First-principles data

Calculations on rhombohedral Ni2MnRhO6 [R3] with r²SCAN+U yield an O 2p orbital occupancy per atom of 5.0 and a mean energy of the filled oxygen 2p states measured from the Fermi level of -4.21 eV.
Calculations on cubic BaSrCaSeO6 [F-43m] with r2SCAN meta-GGA yield a Ba 5p orbital occupancy per atom of 5.9, a centre of gravity of the occupied Ba 5p states with respect to the top of the valence band of -10.39 eV, a Se 4p orbital occupancy per atom of 1.3, a centre of gravity of the occupied Se 4p states with respect to the top of the valence band of -5.92 eV, an O 2p orbital occupancy per atom of 5.1 and a centre of gravity of the occupied O 2p states with respect to the top of the valence band of -2.13 eV.
Calculations on cubic Y4NiIn [F-43m] with r2SCAN meta-GGA yield an In 5p orbital occupancy per atom of 2.5 and a mean energy of the filled indium 5p states measured from the Fermi level of -2.11 eV.
Calculations on orthorhombic Pd8GaSb2 [Immm] with r2SCAN meta-GGA yield a Pd 4d orbital occupancy per atom of 9.4, a mean energy of the filled palladium 4d states measured from the Fermi level of -3.10 eV, a Ga 4s orbital occupancy per atom of 1.2, a mean energy of the filled gallium 4s states measured from the Fermi level of -7.02 eV, a Ga 4p orbital occupancy per atom of 2.1 and a mean energy of the filled gallium 4p states measured from the Fermi level of -3.86 eV.
Calculations on Nb4Rh5Bi5 [I-4] with r2SCAN meta-GGA yield a Bi 6p orbital occupancy per atom of 3.4 and a centre of gravity of the occupied Bi 6p states with respect to the top of the valence band of -3.01 eV.
With r²SCAN+rVV10, we obtain for monoclinic KRe2O4F7 [P2/c] a F 2p orbital occupancy per atom of 5.5 and a centre of gravity of the occupied F 2p states with respect to the top of the valence band of -2.64 eV.
With r2SCAN meta-GGA, we obtain for trigonal RhPt4Cu7 [P-3m1] a Rh 4d orbital occupancy per atom of 8.3, a mean energy of the filled rhodium 4d states measured from the Fermi level of -2.61 eV, a Pt 5d orbital occupancy per atom of 9.1, a mean energy of the filled platinum 5d states measured from the Fermi level of -3.65 eV, a Cu 3d orbital occupancy per atom of 9.8 and a mean energy of the filled copper 3d states measured from the Fermi level of -2.58 eV.
With r²SCAN+U, we obtain for trigonal CaNpTiO6 [P-31c] an O 2p orbital occupancy per atom of 4.7 and a centre of gravity of the occupied O 2p states with respect to the top of the valence band of -2.35 eV.
Calculations on orthorhombic Zr6Rh5Pt [Immm] with r2SCAN meta-GGA yield a Zr 4d orbital occupancy per atom of 2.9, a mean energy of the filled zirconium 4d states measured from the Fermi level of -3.01 eV, a Rh 4d orbital occupancy per atom of 8.3, a mean energy of the filled rhodium 4d states measured from the Fermi level of -3.19 eV, a Pt 5d orbital occupancy per atom of 8.9 and a mean energy of the filled platinum 5d states measured from the Fermi level of -4.41 eV.
With r2SCAN meta-GGA, we obtain for orthorhombic Sc2Ni3 [Immm] a Sc 3d orbital occupancy per atom of 1.9, a mean energy of the filled scandium 3d states measured from the Fermi level of -2.28 eV, a Ni 3d orbital occupancy per atom of 8.9 and a mean energy of the filled nickel 3d states measured from the Fermi level of -2.10 eV.
Calculations on rhombohedral Pd4InAl3 [R3] with r2SCAN meta-GGA yield a Pd 4d orbital occupancy per atom of 9.3, a mean energy of the filled palladium 4d states measured from the Fermi level of -3.58 eV, an In 5s orbital occupancy per atom of 1.0, a mean energy of the filled indium 5s states measured from the Fermi level of -6.50 eV, an In 5p orbital occupancy per atom of 2.1 and a mean energy of the filled indium 5p states measured from the Fermi level of -3.81 eV.
Calculations on LuZn3GaO6 [R3m] with r2SCAN meta-GGA yield a Ga 4s orbital occupancy per atom of 0.5, a centre of gravity of the occupied Ga 4s states with respect to the top of the valence band of -6.49 eV, a Ga 4p orbital occupancy per atom of 0.8, a centre of gravity of the occupied Ga 4p states with respect to the top of the valence band of -4.48 eV, an O 2p orbital occupancy per atom of 5.2 and a centre of gravity of the occupied O 2p states with respect to the top of the valence band of -2.78 eV.
Calculations on Ca2Co2Ni15 [R-3m] with r2SCAN meta-GGA yield a Co 3d orbital occupancy per atom of 7.7, a mean energy of the filled cobalt 3d states measured from the Fermi level of -2.98 eV, a Ni 3d orbital occupancy per atom of 8.9 and a mean energy of the filled nickel 3d states measured from the Fermi level of -2.18 eV.
With r2SCAN meta-GGA, we obtain for TiAuSn [P63mc] a Sn 5p orbital occupancy per atom of 3.2 and a mean energy of the filled tin 5p states measured from the Fermi level of -3.87 eV.
Calculations on orthorhombic YMgScS4 [Imma] with r2SCAN meta-GGA yield an Y 4d orbital occupancy per atom of 1.8, a Sc 3d orbital occupancy per atom of 1.5, a S 3p orbital occupancy per atom of 5.0 and a centre of gravity of the occupied S 3p states with respect to the top of the valence band of -1.80 eV.
Calculations on triclinic K2HgIn2I6 [P-1] with r²SCAN+rVV10 yield an In 5p orbital occupancy per atom of 1.7, an I 5p orbital occupancy per atom of 5.4 and a centre of gravity of the occupied I 5p states with respect to the top of the valence band of -1.83 eV.